Pb16Zr12Ti3OsO48 (space group P1, triclinic); DFT-r2SCAN; conventional cell volume 1133 Å³; number of formula units Z 1
413 MAX phase Ti4AlN3; PET-MAD-S 1.6+D3(BJ) (machine-learned potential); conventional cell volume 177.8 Å³; number of formula units Z 2
HfZrGe2 (space group Pmc21, orthorhombic); DFT-PBEsol; conventional cell volume 144.5 Å³; number of formula units Z 2
Zn2HgSe2Te (space group Cm, monoclinic); r2SCAN+D3(BJ); conventional cell volume (12 atoms) 314.9 Å³; volume per atom 26.24 Å³
damiaoite (PtIn2); SCAN+rVV10; conventional cell volume 253.5 Å³; number of atoms in the cell 12; volume per atom 21.13 Å³
HfNbGe4 (space group F222, orthorhombic); DFT-PBEsol; conventional cell volume 396.6 Å³; number of atoms in the cell 24
Mg2Ir2LiZn3 (space group C222, orthorhombic); DFT-PBEsol; conventional cell volume 226.9 Å³; number of atoms in the cell 16; volume per atom 14.18 Å³
Ta7Nb2Bi (space group C2/m); r2SCAN+rVV10; conventional cell volume 760.4 Å³; number of formula units Z 4
NaSrCaInO4 (space group P2/c, monoclinic); DFT-r2SCAN; conventional cell volume (16 atoms) 220.8 Å³
ScInAlN3 (space group I4mm, tetragonal); DFT-PBEsol; conventional cell volume (12 atoms) 130.6 Å³
MgBeH4 (space group I-4, tetragonal); r2SCANh; conventional cell volume 132.6 Å³; number of atoms in the cell 12
Zn2Cd2S2SeTe (space group Ama2, orthorhombic); PET-OMat-S (machine-learned potential); conventional cell volume 840.6 Å³; number of formula units Z 4
W2SSe3 (space group P2/m); PBE+D3(BJ); conventional cell volume (12 atoms) 231.1 Å³; volume per atom 19.26 Å³
LaNi2PC (space group Cmcm, orthorhombic); optPBE-vdW; conventional cell volume 291.6 Å³; number of formula units Z 4
TiAuZnAl (space group Pmmm); PET-OMAD-S (machine-learned potential); conventional cell volume 61.36 Å³; number of formula units Z 1
SrTe (space group P63/mmc, hexagonal); DFT-HSE06; conventional cell volume 152.0 Å³; number of atoms in the cell 4
PrFeSi (space group P4/nmm, tetragonal); DFT-PBEsol; conventional cell volume 101.8 Å³; number of formula units Z 2
CoRu2Ir3 (space group P21/m, monoclinic); DFT-r2SCAN; conventional cell volume (Z = 2) 161.6 Å³
double perovskite Sr2NiWO6 (space group I4/m, tetragonal); MACE-MPA-0 (machine-learned potential); conventional cell volume 256.8 Å³; number of formula units Z 2
Ti2Nb4Ni9 (space group Cm, monoclinic); DFT-PBEsol; conventional cell volume 387.3 Å³; number of atoms in the cell 30
LaCu2Ga (space group R-3m); DFT-PBEsol; conventional cell volume (hexagonal axes, 12 atoms) 228.1 Å³
Gd2YCuAl3Si2 (space group Amm2, orthorhombic); DFT-r2SCAN; conventional cell volume 349.0 Å³; number of atoms in the cell 18; volume per atom 19.39 Å³
AgCuBr2 (space group R3m); DFT-PBE; conventional cell volume (hexagonal axes, Z = 3) 323.8 Å³
Mn2GaGe (space group I4mm, tetragonal); DFT-r2SCAN; conventional cell volume (8 atoms) 125.5 Å³